RuScBiO₆ (P3̄1c, No. 163) | DFT (r2SCAN) | elastic constant (C11): 244 GPa | elastic constant (C12): 93.6 GPa | elastic constant (C13): 82.4 GPa | elastic constant (C33): 138 GPa | elastic constant (C44): 88.2 GPa | elastic constant (C15): 10.8 GPa
Zn₃SeS₂ (Cc, No. 9) | DFT (r2SCAN) | elastic constant (C11): 128 GPa | elastic constant (C12): 51.2 GPa | elastic constant (C13): 42.2 GPa | elastic constant (C22): 127 GPa | elastic constant (C23): 42.4 GPa | elastic constant (C33): 136 GPa
Au₂ZnF₁₂ (C2/c, No. 15) | DFT (r2SCAN) | elastic constant (C46): 0.6 GPa